Calculations on Al1 K1 Mo2 O8 in P-3m1, trigonal with r2SCAN+rVV10 yield a conventional cell volume of 182.6 Å³ and a number of atoms in the cell of 12.
With DFT (LDA), we obtain for C4 Ti5 Zr1 in P3m1, trigonal a conventional cell volume of 122.7 Å³, a number of formula units Z of 1 and a volume per atom of 12.27 Å³.